Computed values

With SCAN, we obtain for PbGe2Se2Te in P3m1 a conventional cell volume (Z = 1) of 158.5 Å³.
Calculations on C₃PV₆ in R3 with DFT-r2SCAN yield a unit cell volume (hexagonal axes) of 334.2 Å³ and a number of atoms in the cell of 30.
Calculations on LiCmF₄ in I4₁/a with DFT-r2SCAN yield a volume of the unit cell (24 atoms) of 311.8 Å³.
With DFT-r2SCAN, we obtain for W3TaGeSi7 in P4mm a conventional cell volume of 166.3 Å³, a number of atoms in the cell of 12 and a volume per atom of 13.86 Å³.
With DFT-r2SCAN, we obtain for Ge₂Hg₂STe₃ in P4/mmm a cell volume V of 212.4 Å³ and a number of formula units Z of 1.
With CHGNet 0.3.0 (machine-learned potential), we obtain for NSc₃Se₃ in P6̄2m a unit-cell volume of 141.1 Å³ and a number of atoms in the cell of 7.
With r2SCAN+rVV10, we obtain for LaOPZn in P4/nmm a unit cell volume of 143.0 Å³ and a number of atoms in the cell of 8.
Calculations on AlMg₃Pd₄ in Im3̄m with SevenNet-0 (machine-learned potential) yield a volume of the unit cell (Z = 2) of 250.0 Å³.
With r2SCAN+rVV10, we obtain for Nd₂PaRb₂Se₆ in C2/m a unit-cell volume of 759.9 Å³ and a number of formula units Z of 2.
With r2SCAN+rVV10, we obtain for Se₅V in Cmcm a unit cell volume of 572.6 Å³ and a number of formula units Z of 4.
Calculations on AcHLiSb in P3m1 with DFT-r2SCAN yield a conventional cell volume (Z = 1) of 85.04 Å³.
With DFT-PBE, we obtain for Fe in Fm-3m a cell volume V of 41.11 Å³ and a number of atoms in the cell of 4.